DFT results

formula & space group & functional & result \\
\hline
rubidium ferrite & Pna2$_1$, orthorhombic & r2SCAN+U & unit cell volume (Z = 4) 275.8 Å³ \\
magnesium antimonide (Mg$_3$Sb) & Pm-3m, cubic & r²SCAN & cell volume (4 atoms) 89.80 Å³ \\